According to r2SCAN meta-GGA, NdRbP4O12 (C2/c, no. 15) has an ω_max of 1350 cm-1, a DOS-weighted average phonon frequency ωav of 502 cm-1, a Debye temperature from the first moment of the phonon density of states of 964 K, a widest phononic band gap of 102 cm-1, a zero-point vibrational energy of 93.5 meV/atom and a specific heat capacity at constant volume cV (T = 298 K) of 0.532 J g⁻¹ K⁻¹. According to HSE06 hybrid DFT, Sn2Au (R-3m, no. 166) (remark: doubtful) has an average DOS within approximately ±0.2 eV of the Fermi level of 0.480 states/eV per atom and an average Fermi velocity of 10.53 10⁵ m/s. According to HSE06 hybrid DFT, EuLi2GeS4(100) (I-42m, no. 121) (9.7 Å slab) (remark: doubtful: it includes the strain energy of another functional's geometry) has an E_surf of 0.41 J m-2. According to r2SCAN meta-GGA, ErSi on ZnO(000-1) has a specific interface energy γi of -4.81 J m-2. According to r2SCAN meta-GGA, MoW2Ta3 (Cmmm, no. 65) has an average volume per atom of 16.7 Å³/atom. According to Boltzmann equation in the hybrid HSE06, chalcopyrite MgSiAs2 (I-42d) has a HSE06 BTE fraction of phonon thermal conductivity arising from intermode tunneling at 300 K of 0.63 %, a ratio of maximum to minimum directional lattice thermal conductivity at 300 K from the Boltzmann transport equation with HSE06 of 1.00, a lattice thermal conductivity along the least conductive direction at 300 K (BTE, HSE06) of 19.94 W m-1 K-1, a mean ratio of phonon linewidth to phonon frequency at 300 K from the Boltzmann equation with HSE06 force constants of 0.53 % and a κl,avg (HSE06, T = 300 K) of 20.0 W m-1 K-1. According to DFT-LDA, MgGaInO4 (R3m, no. 160) (remark: doubtful: it includes the strain energy of another functional's geometry) has a heat of formation of -2.22 eV atom⁻¹. At the r2SCAN meta-GGA level, Ir9MnCr2 (P-1, no. 2) shows an average volume per atom of 13.9 Å³/atom. At the r2SCAN meta-GGA level, SnGe (P63mc, no. 186) shows a Sn 5s projected DOS at the Fermi level (states/eV per Sn atom) of 0.001, a Sn 5p projected DOS at the Fermi level (states/eV per Sn atom) of 0.006, a Ge 4s projected DOS at the Fermi level (states/eV per Ge atom) of 0.001 and a Ge 4p projected DOS at the Fermi level (states/eV per Ge atom) of 0.012. According to r2SCAN meta-GGA, TiSrSi3O9 (P-6c2, no. 188) has a modulus of rigidity of 60.8 GPa, an elastic modulus of 156 GPa, a Poisson's coefficient ν of 0.29, a theoretical density of 3.35 g cm⁻³, a bulk modulus of elasticity of 120 GPa and an AU of 0.06. At the r2SCAN meta-GGA level, KS2AtO8 (C2/m, no. 12) shows a hole effective mass along the b axis of 3.3 m0, a m* of holes at 16° from the c-axis of 23 m0 and an effective mass of holes at 16° to the bc-plane normal of 38 m0. According to r2SCAN+rVV10, In2CaSr2As4 (C2/m, no. 12) has an In–As nearest-neighbor distance of 2.58 Å, a Ca–As nearest-neighbor distance of 3.01 Å and a Sr–As nearest-neighbor distance of 3.22 Å. At the r2SCAN+rVV10 level, NaCeTe2 (R-3m) shows a largest spin magnetic moment in an atom-centered sphere of 1.04 μB. According to r2SCAN meta-GGA, MgY6Si2S14 (P3, no. 143) has an average volume per atom of 20.8 Å³/atom. According to r2SCAN meta-GGA, HgCa2O3 (R-3m, no. 166) (cell parameters taken from Cd2HgO3) has a frequency of the lowest Γ-point optical mode (negative values denote imaginary frequencies) of 96.00 cm-1. According to r2SCAN meta-GGA, Ta2ZrC3 (P-3m1, no. 164) has a theoretical density of 11.59 g cm⁻³, an E_hull (compound itself excluded from the hull) of 0 meV/atom, a cohesive energy Ec of 8.24 eV atom⁻¹ and a DOS at EF of 0.27 per eV per atom. According to r2SCAN meta-GGA, PtNiCo (P21/m, no. 11) has a ħω_p of 5.44 eV, a vF,rms of 3.87 ×10⁵ m/s, a ρ0λ product of 8.66 ×10⁻¹⁶ Ω m², a minimum plasma frequency of 4.76 eV, a largest principal value of ωp of 6.46 eV and a figure of merit ρλ along the optimal transport axis of 6.15 ×10⁻¹⁶ Ω m². According to DFT (PBEsol), Na2RbSbO4 (I-42m, no. 121) (biaxially strained by +3% in the (001) plane) has a frequency of the lowest Γ-point optical mode (negative values denote imaginary frequencies) of 91.93 cm-1, an average high-frequency dielectric constant of 2.908, a long-wavelength index of refraction (isotropic average) of 1.705 and an optical birefringence (extraordinary minus ordinary) of 0.019. At the r2SCAN meta-GGA level, Pu2ClF6 (Immm, no. 71) shows an average volume per atom of 15.3 Å³/atom. According to AMSET without the carriers' screening of phonons (r2SCAN's bands fitted to HSE06's, with spin-orbit coupling), GaTlSe3 (P21/c, no. 14) has an AMSET-calculated hole mobility μh at 900 K of 1 cm²/Vs, an AMSET power factor S²σ at optimal hole doping at 900 K of 1.1 μW/(cm K²), a Seebeck coefficient calculated with AMSET at 900 K and a hole concentration of 10¹⁹ cm⁻³ of 490 μV K⁻¹, a peak p-type ZT at 900 K with an assumed lattice thermal conductivity of 0.10, a hole drift mobility along the second-best axis at T = 900 K from AMSET of 1 cm²/Vs and a 1/τ_POP (holes, pure crystal, 900 K) of 1124.5 per ps. According to r2SCAN meta-GGA, NbZnBa2O6 (Fm-3m, no. 225) has a single-crystal elastic constant C11 of 171 GPa, a single-crystal elastic constant C12 of 104 GPa and a single-crystal elastic constant C44 of 79.1 GPa. According to r2SCAN+rVV10, the t-ZrO2(001)/cubic magnesium aluminate (100) interface has a smallest cross-interface atomic separation of 1.81 Å. At the DFT (PBEsol) level, ZnHg2Pb3Te6 (Cm, no. 8) shows an average volume per atom of 33.5 Å³/atom. According to r2SCAN with HSE06 band edges, a H_i center in CuLaTeS (P21/c, no. 14) has a zero-phonon line for hole capture in charge state -1 of 0.62 eV, a Franck-Condon shift dFC for capture of a hole by a center of charge -1 of 0.24 eV, an average phonon energy for hole capture in charge state -1 of 48 meV, a crossing-point barrier for nonradiative multiphonon hole capture by the center in charge state -1 of 0.16 eV, a vertical emission energy for radiative hole capture by the -1 state of 0.39 eV and a PL FWHM (300 K, hole capture, initial charge -1) of 0.29 eV.